First-principles data

r²SCAN+U predicts that MoO₄P (space group Cmcm) has an energy of the lowest non-altermagnetic order relative to the lowest altermagnetic order of -1.9 meV per magnetic atom.